Calculations on BeAg2SnTe2S2 in C2 with BEEF-vdW yield a formation energy of -0.31 eV atom⁻¹. Calculations on hexagonal KZnCO3F in P-6c2 with r2SCAN yield a formation energy of -2.01 eV atom⁻¹. Calculations on tetragonal AlZn2 in I4/mmm with r2SCAN yield a formation energy of 0.04 eV atom⁻¹. With PBEsol, we obtain for orthorhombic NiRu2Sc3 in Cmmm a formation energy of -0.55 eV atom⁻¹. Calculations on hexagonal AlPd3AgNi in P-6m2 with PET-OMat-S (machine-learned potential) yield a formation energy of -0.24 eV atom⁻¹. Calculations on CaYAgSe2S in Cmcm with r2SCAN yield a formation energy of -1.71 eV atom⁻¹. With r2SCAN, we obtain for cubic SnAlRu2 in Fm-3m a formation energy of -0.41 eV atom⁻¹. Calculations on BaYGa3O7 in Cmm2 with r2SCAN yield a formation energy of -2.66 eV atom⁻¹. Calculations on trigonal Zn4H2SCl4 in P3m1 with HSE06 yield a formation energy of -0.87 eV atom⁻¹. Calculations on hexagonal Co12Zr2P7 in P-6 with r2SCAN yield a formation energy of -0.73 eV atom⁻¹. With r2SCAN, we obtain for Ba2Cu2Al in Immm a formation energy of -0.11 eV atom⁻¹. With r2SCAN, we obtain for Ra2PdO4 in I4/mmm a formation energy of -1.85 eV atom⁻¹. Calculations on monoclinic K2Te5 in C2/m with PBEsol yield a formation energy of -0.51 eV atom⁻¹. Calculations on Ag3CuSe2 in I4132 with r2SCAN yield a formation energy of -0.14 eV atom⁻¹. Calculations on monoclinic tin(II) hydrogen phosphate (SnHPO4) in P21/c with r2SCAN+rVV10 yield a formation energy of -1.91 eV atom⁻¹. With r2SCAN, we obtain for La3MgCo8 in P3m1 a formation energy of 0.08 eV atom⁻¹.